SrCaMnGaO5 [C2, No. 5] / r2SCAN+U and HSE06 / elastic tensor component C44 65.6 GPa / elastic tensor component C55 66.9 GPa / elastic tensor component C66 67.5 GPa / elastic tensor component C15 -14.1 GPa / elastic tensor component C25 4.9 GPa / elastic tensor component C35 10.1 GPa
Ti2Ni3Ir3 [Pmmm] / r²SCAN / elastic tensor component C44 180 GPa / elastic tensor component C55 173 GPa / elastic tensor component C66 170 GPa
Cu4InGa [F-43m, No. 216] / r²SCAN / elastic tensor component C11 177 GPa / elastic tensor component C12 95.3 GPa / elastic tensor component C44 57.4 GPa
ScHf2Co2 [P4/mbm, No. 127] / r²SCAN / elastic tensor component C11 144 GPa / elastic tensor component C12 132 GPa / elastic tensor component C13 88.3 GPa / elastic tensor component C33 171 GPa / elastic tensor component C44 37.8 GPa / elastic tensor component C66 36.0 GPa
BaCuScSe3 [Cmcm, No. 63] / r²SCAN / elastic tensor component C11 114 GPa / elastic tensor component C12 36.5 GPa / elastic tensor component C13 23.9 GPa / elastic tensor component C22 83.4 GPa / elastic tensor component C23 32.0 GPa / elastic tensor component C33 115 GPa
BaSrSn2 [Amm2] / r²SCAN / elastic tensor component C11 60.8 GPa / elastic tensor component C12 20.3 GPa / elastic tensor component C13 18.0 GPa / elastic tensor component C22 62.5 GPa / elastic tensor component C23 20.1 GPa / elastic tensor component C33 55.6 GPa
BiO2 (dibismuth tetroxide) [Pnna, No. 52] / r²SCAN / elastic tensor component C44 34.2 GPa / elastic tensor component C55 62.9 GPa / elastic tensor component C66 11.1 GPa
Ni2MoGa [P4/mmm, No. 123] / r²SCAN / elastic tensor component C11 336 GPa / elastic tensor component C12 143 GPa / elastic tensor component C13 182 GPa / elastic tensor component C33 265 GPa / elastic tensor component C44 138 GPa / elastic tensor component C66 71.2 GPa
Cs2RbBAs2 [C2/c, No. 15] / r2SCAN+rVV10 / elastic tensor component C44 7.8 GPa / elastic tensor component C55 8.6 GPa / elastic tensor component C66 7.0 GPa / elastic tensor component C15 -4.5 GPa / elastic tensor component C25 1.7 GPa / elastic tensor component C35 0.8 GPa
Mg2ZnAs2 [Ibam] / r²SCAN / elastic tensor component C44 56.9 GPa / elastic tensor component C55 49.2 GPa / elastic tensor component C66 36.9 GPa
Sc3Pd2Cu [P-3m1, No. 164] / r²SCAN / elastic tensor component C11 167 GPa / elastic tensor component C12 87.2 GPa / elastic tensor component C13 83.2 GPa / elastic tensor component C33 171 GPa / elastic tensor component C44 36.2 GPa / elastic tensor component C14 -5.5 GPa
Y2Pd2Zn3 [C2/m] / r²SCAN / elastic tensor component C11 144 GPa / elastic tensor component C12 75.8 GPa / elastic tensor component C13 59.0 GPa / elastic tensor component C22 150 GPa / elastic tensor component C23 92.4 GPa / elastic tensor component C33 126 GPa
Mg5Ag [Cm] / r²SCAN / elastic tensor component C11 79.9 GPa / elastic tensor component C12 28.3 GPa / elastic tensor component C13 28.4 GPa / elastic tensor component C22 75.1 GPa / elastic tensor component C23 35.3 GPa / elastic tensor component C33 74.3 GPa
Y9Al3O2 [P-3m1, No. 164] / r²SCAN / elastic tensor component C11 134 GPa / elastic tensor component C12 44.9 GPa / elastic tensor component C13 38.7 GPa / elastic tensor component C33 141 GPa / elastic tensor component C44 39.0 GPa / elastic tensor component C14 -7.2 GPa
La3Ni2Ru2P4 [P-3m1, No. 164] / r²SCAN / elastic tensor component C11 195 GPa / elastic tensor component C12 111 GPa / elastic tensor component C13 88.1 GPa / elastic tensor component C33 184 GPa / elastic tensor component C44 69.0 GPa / elastic tensor component C14 -3.3 GPa
FeIn2Te4 [I-4, No. 82] / r2SCAN+rVV10 / elastic tensor component C11 42.1 GPa / elastic tensor component C12 23.7 GPa / elastic tensor component C13 23.7 GPa / elastic tensor component C33 40.3 GPa / elastic tensor component C44 21.1 GPa / elastic tensor component C66 24.1 GPa
Ca3Al2 [C2/c] / r²SCAN / elastic tensor component C11 60.1 GPa / elastic tensor component C12 22.8 GPa / elastic tensor component C13 22.0 GPa / elastic tensor component C22 47.0 GPa / elastic tensor component C23 22.8 GPa / elastic tensor component C33 67.1 GPa
Ta3Nb [Cmcm, No. 63] / r²SCAN / elastic tensor component C11 271 GPa / elastic tensor component C12 157 GPa / elastic tensor component C13 158 GPa / elastic tensor component C22 276 GPa / elastic tensor component C23 155 GPa / elastic tensor component C33 273 GPa
SrLa2As3 [P-3m1] / r2SCAN+rVV10 / elastic tensor component C11 90.9 GPa / elastic tensor component C12 38.2 GPa / elastic tensor component C13 47.1 GPa / elastic tensor component C33 78.8 GPa / elastic tensor component C44 36.9 GPa / elastic tensor component C14 15.6 GPa
DyAsS [Pnma, No. 62] / r²SCAN / elastic tensor component C44 100 GPa / elastic tensor component C55 46.1 GPa / elastic tensor component C66 46.0 GPa
SrCa2LaIn4 [R-3m, No. 166] / r²SCAN / elastic tensor component C11 79.8 GPa / elastic tensor component C12 24.1 GPa / elastic tensor component C13 15.3 GPa / elastic tensor component C33 85.0 GPa / elastic tensor component C44 17.9 GPa / elastic tensor component C14 -13.4 GPa
KTiPSe5 [C2/m, No. 12] / r2SCAN+rVV10 / elastic tensor component C46 -0.2 GPa
PrPdZn [P-62m, No. 189] / r²SCAN / elastic tensor component C11 113 GPa / elastic tensor component C12 63.1 GPa / elastic tensor component C13 73.6 GPa / elastic tensor component C33 119 GPa / elastic tensor component C44 35.1 GPa
Y4CuZn2Ga [R-3m, No. 166] / r²SCAN / elastic tensor component C11 123 GPa / elastic tensor component C12 45.1 GPa / elastic tensor component C13 38.6 GPa / elastic tensor component C33 125 GPa / elastic tensor component C44 34.3 GPa / elastic tensor component C14 -10.1 GPa
SrGa2(P2O7)2 [P-1] / r²SCAN / elastic tensor component C11 179 GPa / elastic tensor component C12 54.5 GPa / elastic tensor component C13 51.9 GPa / elastic tensor component C22 208 GPa / elastic tensor component C23 54.5 GPa / elastic tensor component C33 132 GPa
BiSb3Te6 [Cm, No. 8] / r2SCAN+rVV10 and r2SCAN / elastic tensor component C46 9.7 GPa
Na2MnO2 [C2/c] / r2SCAN+U / elastic tensor component C11 118 GPa / elastic tensor component C12 47.9 GPa / elastic tensor component C13 35.8 GPa / elastic tensor component C22 80.4 GPa / elastic tensor component C23 46.5 GPa / elastic tensor component C33 135 GPa
Fe12P5 [R32, No. 155] / r²SCAN / elastic tensor component C11 278 GPa / elastic tensor component C12 113 GPa / elastic tensor component C13 125 GPa / elastic tensor component C33 256 GPa / elastic tensor component C44 98.7 GPa / elastic tensor component C14 -6.2 GPa
Cr2Rh3Ir4 [C2/m, No. 12] / r²SCAN / elastic tensor component C44 219 GPa / elastic tensor component C55 157 GPa / elastic tensor component C66 214 GPa / elastic tensor component C15 48.2 GPa / elastic tensor component C25 5.0 GPa / elastic tensor component C35 -36.1 GPa
K2MoAs2O9 [P2_1/c, No. 14] / r²SCAN / elastic tensor component C44 10.4 GPa / elastic tensor component C55 31.7 GPa / elastic tensor component C66 12.2 GPa / elastic tensor component C15 2.2 GPa / elastic tensor component C25 -0.6 GPa / elastic tensor component C35 21.0 GPa
Mg5Pd2 [P6_3/mmc, No. 194] / r²SCAN / elastic tensor component C11 95.7 GPa / elastic tensor component C12 48.9 GPa / elastic tensor component C13 52.4 GPa / elastic tensor component C33 108 GPa / elastic tensor component C44 32.7 GPa
Ba2AgGaS4 [P2_1/c, No. 14] / r2SCAN+rVV10 / elastic tensor component C44 12.0 GPa / elastic tensor component C55 33.4 GPa / elastic tensor component C66 21.1 GPa / elastic tensor component C15 -2.0 GPa / elastic tensor component C25 -1.5 GPa / elastic tensor component C35 -0.6 GPa